First-principles data

PET-OMAD-S (machine-learned potential) run on tetragonal FeRuSi₂ in P4/mmm, no. 123 finished: mean linear thermal expansion coefficient at 300 K = 9.684 10⁻⁶/K, mean Grüneisen parameter at 300 K = 2.223, heat capacity at constant pressure at 300 K = 89.00 J/(mol K), entropy at 298.15 K = 92.56 J/(mol K)